First-principles data

[r2SCAN+rVV10] CsScInCl₆ (P312, #149): unit-cell volume = 305.0 Å³, number of formula units Z = 1
[DFT-PBEsol] BaAgAuGa₂ (Imm2, #44): unit-cell volume = 224.8 Å³, number of atoms in the cell = 10
[DFT-PBEsol] CoCuSn₂ (P3̄m1, #164): unit-cell volume (Z = 1) = 69.12 Å³
[PET-OMat-S (machine-learned potential)] PtSiCSn (P3m1): unit-cell volume = 134.0 Å³, number of formula units Z = 2, volume per atom = 16.76 Å³